First-principles data

r2SCAN with spin–orbit coupling run on Ba2PdH4 (Pnma) finished: Eg (r2SCAN+SOC) = 1.85 eV
r2SCAN run on β-Al₉Cr₃Si finished: ρ = 3.72 g/cc
r2SCAN run on V2Rh3In (P4/mmm) finished: optical reflectivity R at 450 nm = 60 %, optical reflectivity R at 550 nm = 58 %, optical reflectivity R at 633 nm = 60 %, optical reflectivity R at 650 nm = 60 %
r2SCAN run on TiZr₃N (P2₁/m) finished: formation energy = -0.73 eV/atom
r2SCAN run on Mg7Pt2Au2 (Imm2) finished: average energy of a set of vacancies = 0.89 eV
r2SCAN run on Pd₅TiGe (P4/mmm) finished: dNN(Pd–Ge) = 2.51 Å, Pd–Pd nearest-neighbor distance = 2.75 Å, dNN(Ti–Pd) = 2.75 Å
r2SCAN+rVV10 shifted to the HSE06 gap run on Sn₂USrS₆ (R3) finished: long-wavelength refractive index = 3.09, ion-clamped dielectric constant = 9.53, index of refraction n for 589 nm light = 2.58, long-wavelength Δn = 0.331, 589 nm birefringence = 0.609, optical absorption edge at 1 μm⁻¹ (direct transitions only) = 1.51 eV
r2SCAN run on Ga₃Pt₁₂V (P4/mmm) (remark: metallic, and in good metals electrons carry most of the heat) finished: bulk-to-shear modulus ratio = 2.88, longitudinal speed of sound = 4.42 km/s, sound velocity vT (shear mode) = 2.15 km/s, mean sound velocity vm = 2.42 km/s, θD = 292 K, minimal lattice thermal conductivity (k_min) = 0.80 W m-1 K-1
r2SCAN+U+rVV10 run on TiRb₂Br₅ (Pmmm) finished: hole eff. mass (a direction) = 7.2 m_e, mh* along c = 20 m_e
r2SCAN+rVV10 with HSE06 band edges run on c-BN(100) on a tetragonal barium titanate (100) substrate finished: valence band offset ΔEv (positive if lower in BaTiO₃) = 1.42 eV, conduction band offset ΔEc (positive if lower in BaTiO₃) = 3.93 eV
HSE06 with spin–orbit coupling run on InGeTe₃ (P3̄1m) finished: number density of carriers of each sign without doping at 600 K = 1.7e+16 cm⁻³, number density of carriers of each sign without doping at 900 K = 5.8e+17 cm⁻³
r2SCAN+rVV10 run on In₇Pt₂Ca(1 0 3) surface (I4/mmm) finished: surface formation energy = 0.99 J/m²
r2SCAN+U run on SnFeSbO₆ (P4₂nm) finished: computed VBM–CBM gap = 2.54 eV
r2SCAN+D4 run on ordered Cs₀.₅Rb₁.₅PF₅ (Pmm2) finished: computed minimum direct band gap = 5.018 eV
HSE06 run on SmRb₅O₄ (Pmmn) (remark: 4f levels left out) finished: computed VBM–CBM gap = 3.02 eV
HSE06 run on InF2 (C2/c) finished: computed VBM–CBM gap = 1.92 eV
r2SCAN with HSE06 band edges run on AlHg₂AgS₄ (I4̄2m), V_Hg defect, under the most favorable growth conditions for the defect (remark: further charges may be stable) finished: defect formation energy ΔHD,q (q = +4, EF = EV) = 0.79 eV, defect formation energy ΔHD,q (q = +2, EF = EV) = 0.85 eV, defect formation energy ΔHD,q (q = 0, EF = EV) = 1.91 eV, defect formation energy ΔHD,q (q = -1, EF = EV) = 2.50 eV, defect formation energy ΔHD,q (q = -2, EF = EV) = 3.17 eV
BEEF-vdW run on Ni₃GeTe₂ (P6₃/mmc) finished: electronic density of states near the Fermi level (within about 0.4 eV) = 0.616 states/eV per atom
r2SCAN+rVV10 with HSE06 band edges run on AsTeSe (C2/m), V_As defect, under the most favorable growth conditions for the defect (remark: further charges may be stable) finished: energy of defect formation with the Fermi level at the gap centre = -0.01 eV
HSE06 with spin–orbit coupling run on YAg3S3 (R-3), electrons finished: thermoelectric power (TEP) at room temperature with doping of 1e+18 per cubic centimetre = -368 μV/K, thermoelectric power (TEP) at room temperature with doping of 1e+19 per cubic centimetre = -183 μV/K, thermoelectric power (TEP) at room temperature with doping of 1e+20 per cubic centimetre = -66 μV/K, thermoelectric power (TEP) at room temperature with doping of 1e+21 per cubic centimetre = -67 μV/K
r2SCAN run on InMgSc (P6̄2m) finished: unscreened Drude plasma energy = 1.76 eV, minimum Drude plasma frequency over polarization directions = 1.50 eV, ħω of the lowest plasmon = 12.41 eV, localized surface plasmon resonance quality factor −ε1/ε2 at 633 nm = 0.29, fraction of incident sunlight absorbed by an opaque specimen = 41 %, visible light transmittance of a 10 nm film = 24 %
GW (G0W0 from r2SCAN) run on PbSnTe2 (R3m) finished: computed VBM–CBM gap = 0.65 eV
r2SCAN+rVV10 run on PbK₂Cl₈ (C2/m) finished: K 3p PDOS per atom integrated over occupied states = 6.0, band center ε_3p − E_VBM of occupied K states = -11.50 eV, Pb 6s PDOS per atom integrated over occupied states = 1.3, band center ε_6s − E_VBM of occupied Pb states = -7.85 eV, Pb 6p PDOS per atom integrated over occupied states = 1.6, Cl 3p PDOS per atom integrated over occupied states = 5.4
r2SCAN+rVV10 run on AlMgCa₂ (Fm3̄m) finished: mean surface energy of the equilibrium morphology = 0.831 J/m², proportion of the equilibrium particle surface occupied by the dominant facet type = 39 %, flatness of the crystal's equilibrium form = 1, elongation of the Wulff polyhedron = 1, sphericity (Wulff construction) = 0.97, formation energy of a 5-nanometer particle = 0.006 eV/atom
PBEsol+DMFT at 600 K with a fixed double counting, paramagnetic run on Ga₂PdCo (Fm3̄m), double counting: fixed, bands: pbesol, kelvin: 600 finished: DMFT gap in the paramagnetic phase = 0.0 eV, effective mass enhancement from dynamical mean-field theory = 1.90, Sommerfeld parameter γ per f.u. in dynamical mean-field theory (DMFT) = 18.6 mJ/(mol K²), largest PM-state long-lived site magnetic moment along one axis calculated with DMFT = 0.62 μB, maximum DMFT instantaneous local moment √⟨m_z²⟩ = 1.46 μB
r2SCAN run on Ni₉Mg₅P₇ (P6̄) finished: optical reflectivity R at 450 nm = 37 %, optical reflectivity R at 550 nm = 41 %, optical reflectivity R at 633 nm = 46 %, optical reflectivity R at 650 nm = 48 %
r2SCAN+U run on PdNiMgO₄ (Imma), at T = 300 K finished: lattice thermal conductivity κL = 35 W m-1 K-1, isotopically pure lattice thermal conductivity = 36 W m-1 K-1, κL at 100 nm grain size = 13 W m-1 K-1, phonon thermal diffusivity = 12 mm²/s, CV per unit volume = 2.83 MJ/(m³ K), anharmonic phonon line width in % of frequency (heat-capacity-weighted average) = 0.73
r2SCAN+rVV10 run on PtSb₂S₄ (P2₁/c) finished: atomic volume = 25.4 Å^3/atom
r2SCAN+rVV10 with HSE06 band edges run on P6/mmm NbAu2(10-10) on Fm-3m Cs2ZrCl6(111) (remark: this method failed a lab check: a barrier's change between two metals on one substrate) finished: electron Schottky barrier = 0.39 eV, hole Schottky barrier = 4.53 eV
r2SCAN with spin–orbit coupling run on LaMg3Bi3 (R-3), holes (remark: The undoped crystal's own electrons and holes change the coefficient by 10 μV/K or more up to 10¹⁸ per cm³ at 600 K and up to 10¹⁹ at 900 K, and the second set's often at heavier doping and lower temperature too. Those values hang on the gap, and on giving electrons and holes the same relaxation time. r2SCAN usually makes a gap too narrow. HSE06 gives these bands a gap of 0.48 eV) finished: maximum PF/τ at room temperature = 5.1 ×10¹⁰ W/(m K² s), maximum PF/τ at 600 K = 13 ×10¹⁰ W/(m K² s), maximum PF/τ at 900 K = 23 ×10¹⁰ W/(m K² s)
r2SCAN run on Mn₂LaSiN (Cmcm) finished: average phonon frequency of the La atoms = 121 1/cm, average phonon frequency of the Mn atoms = 207 1/cm, average phonon frequency of the Si atoms = 286 1/cm, average phonon frequency of the N atoms = 403 1/cm
r2SCAN run on Sn₂Ni₂Sr (P4/nmm) finished: energy width ΔE of the hyperbolic window = 0.00 eV, average imaginary part of the interband relative permittivity (800–2500 nm) = 37